First-principles data

Compound; Space group; Functional; Result
AlB2-type MnB2; P6/mmm; r²SCAN; "rms displacement along one axis at 0 K (Mn) 0.039 Å; rms displacement along one axis at 0 K (B) 0.053 Å"
intermetallic Sc6Ru7Al16; Fm-3m; r²SCAN; "rms displacement along one axis at 0 K (Sc) 0.048 Å; rms displacement along one axis at 0 K (Ru) 0.035 Å; rms displacement along one axis at 0 K (Al) 0.050 Å"
pyrite-type NiSe2; -; r²SCAN; "rms displacement along one axis at 0 K (Ni) 0.044 Å; rms displacement along one axis at 0 K (Se) 0.039 Å"
L12 TiAl3; Pm-3m; r²SCAN; "rms displacement along one axis at 0 K (Ti) 0.042 Å; rms displacement along one axis at 0 K (Al) 0.050 Å"
CaYAsSe; R3m; r2SCAN+rVV10; "rms displacement along one axis at 0 K (Ca) 0.050 Å; rms displacement along one axis at 0 K (Y) 0.039 Å; rms displacement along one axis at 0 K (As) 0.040 Å; rms displacement along one axis at 0 K (Se) 0.042 Å"
La3WO6(BO3); P6_3; r²SCAN; "rms displacement along one axis at 0 K (La) 0.034 Å; rms displacement along one axis at 0 K (W) 0.028 Å; rms displacement along one axis at 0 K (B) 0.053 Å; rms displacement along one axis at 0 K (O) 0.060 Å"
La6Sb4O12Se3; Fd-3m; r²SCAN; "rms displacement along one axis at 0 K (La) 0.034 Å; rms displacement along one axis at 0 K (Sb) 0.035 Å; rms displacement along one axis at 0 K (O) 0.057 Å; rms displacement along one axis at 0 K (Se) 0.058 Å"
chromium tin selenide CrSnSe3; P2_1/m; r2SCAN+rVV10; "rms displacement along one axis at 0 K (Cr) 0.043 Å; rms displacement along one axis at 0 K (Sn) 0.041 Å; rms displacement along one axis at 0 K (Se) 0.043 Å"
BaV3O8; P21/m; r2SCAN+U; "rms displacement along one axis at 0 K (Ba) 0.043 Å; rms displacement along one axis at 0 K (V) 0.039 Å; rms displacement along one axis at 0 K (O) 0.066 Å"
magnesium copper silicide Mg6Cu16Si7; Fm-3m; r²SCAN; "rms displacement along one axis at 0 K (Mg) 0.060 Å; rms displacement along one axis at 0 K (Cu) 0.044 Å; rms displacement along one axis at 0 K (Si) 0.049 Å"
strontium gold nitride Sr2AuN; Cmcm; r²SCAN; "rms displacement along one axis at 0 K (Sr) 0.042 Å; rms displacement along one axis at 0 K (Au) 0.045 Å; rms displacement along one axis at 0 K (N) 0.065 Å"
BiNiSbO6; P42nm; r2SCAN+U; "rms displacement along one axis at 0 K (Bi) 0.026 Å; rms displacement along one axis at 0 K (Ni) 0.038 Å; rms displacement along one axis at 0 K (Sb) 0.028 Å; rms displacement along one axis at 0 K (O) 0.055 Å"
Ge3F8; P2_1/c; r2SCAN+rVV10; "rms displacement along one axis at 0 K (Ge) 0.045 Å; rms displacement along one axis at 0 K (F) 0.066 Å"
NH4ZnBP2O8; P-1; r²SCAN; "rms displacement along one axis at 0 K (N) 0.080 Å; rms displacement along one axis at 0 K (H) 0.153 Å; rms displacement along one axis at 0 K (Zn) 0.045 Å; rms displacement along one axis at 0 K (B) 0.052 Å; rms displacement along one axis at 0 K (P) 0.042 Å; rms displacement along one axis at 0 K (O) 0.060 Å"
Pb3AlF9·H2O; P-1; r²SCAN; "rms displacement along one axis at 0 K (Pb) 0.037 Å; rms displacement along one axis at 0 K (Al) 0.047 Å; rms displacement along one axis at 0 K (O) 0.072 Å; rms displacement along one axis at 0 K (H) 0.138 Å; rms displacement along one axis at 0 K (F) 0.071 Å"
yttrium aluminum titanium sulfide Y3AlTiS7; P6_3; r²SCAN; "rms displacement along one axis at 0 K (Y) 0.042 Å; rms displacement along one axis at 0 K (Al) 0.050 Å; rms displacement along one axis at 0 K (Ti) 0.044 Å; rms displacement along one axis at 0 K (S) 0.051 Å"
CaAl2SiN4; Pmn2_1; r²SCAN; "rms displacement along one axis at 0 K (Ca) 0.045 Å; rms displacement along one axis at 0 K (Al) 0.043 Å; rms displacement along one axis at 0 K (Si) 0.039 Å; rms displacement along one axis at 0 K (N) 0.050 Å"
yttrium manganese indium selenide YMnInSe3; P2_1/m; r2SCAN+rVV10; "rms displacement along one axis at 0 K (Y) 0.043 Å; rms displacement along one axis at 0 K (Mn) 0.052 Å; rms displacement along one axis at 0 K (In) 0.058 Å; rms displacement along one axis at 0 K (Se) 0.046 Å"
V3PN; Cmcm; r²SCAN; "rms displacement along one axis at 0 K (V) 0.040 Å; rms displacement along one axis at 0 K (P) 0.043 Å; rms displacement along one axis at 0 K (N) 0.050 Å"
CuGeSiP3; Cm; r²SCAN; "rms displacement along one axis at 0 K (Cu) 0.045 Å; rms displacement along one axis at 0 K (Ge) 0.040 Å; rms displacement along one axis at 0 K (Si) 0.048 Å; rms displacement along one axis at 0 K (P) 0.047 Å"
scandium germanide Sc5Ge4; Pnma; r²SCAN; "rms displacement along one axis at 0 K (Sc) 0.047 Å; rms displacement along one axis at 0 K (Ge) 0.042 Å"
Al2TeS4; I4/m; r²SCAN; "rms displacement along one axis at 0 K (Al) 0.054 Å; rms displacement along one axis at 0 K (Te) 0.042 Å; rms displacement along one axis at 0 K (S) 0.054 Å"
Ac3O4I; P4/mmm; r²SCAN; "rms displacement along one axis at 0 K (Ac) 0.029 Å; rms displacement along one axis at 0 K (O) 0.059 Å; rms displacement along one axis at 0 K (I) 0.050 Å"
InBr3; C2/m; r2SCAN+rVV10; "rms displacement along one axis at 0 K (In) 0.044 Å; rms displacement along one axis at 0 K (Br) 0.051 Å"
Ni2MnPtO8; P2/m; r2SCAN+U; "rms displacement along one axis at 0 K (Ni) 0.034 Å; rms displacement along one axis at 0 K (Mn) 0.037 Å; rms displacement along one axis at 0 K (Pt) 0.025 Å; rms displacement along one axis at 0 K (O) 0.054 Å"
EuHCl; P4/nmm; r²SCAN; "rms displacement along one axis at 0 K (Eu) 0.037 Å; rms displacement along one axis at 0 K (H) 0.139 Å; rms displacement along one axis at 0 K (Cl) 0.057 Å"
SnSb4Se7; P-3m1; r2SCAN+rVV10; "rms displacement along one axis at 0 K (Sn) 0.045 Å; rms displacement along one axis at 0 K (Sb) 0.046 Å; rms displacement along one axis at 0 K (Se) 0.046 Å"
columbite CoNb2O6; -; r2SCAN+U; "rms displacement along one axis at 0 K (Co) 0.041 Å; rms displacement along one axis at 0 K (Nb) 0.032 Å; rms displacement along one axis at 0 K (O) 0.055 Å"
Sc4GeSe3; I4/mmm; r²SCAN; "rms displacement along one axis at 0 K (Sc) 0.048 Å; rms displacement along one axis at 0 K (Ge) 0.039 Å; rms displacement along one axis at 0 K (Se) 0.040 Å"
TiGeSi; Cmcm; r²SCAN; "rms displacement along one axis at 0 K (Ti) 0.039 Å; rms displacement along one axis at 0 K (Ge) 0.039 Å; rms displacement along one axis at 0 K (Si) 0.048 Å"
α-Fe6Ga5; -; r²SCAN; "rms displacement along one axis at 0 K (Fe) 0.043 Å; rms displacement along one axis at 0 K (Ga) 0.043 Å"
calcium manganese oxide Ca2Mn3O8; C2/m; r2SCAN+U; "rms displacement along one axis at 0 K (Ca) 0.045 Å; rms displacement along one axis at 0 K (Mn) 0.035 Å; rms displacement along one axis at 0 K (O) 0.052 Å"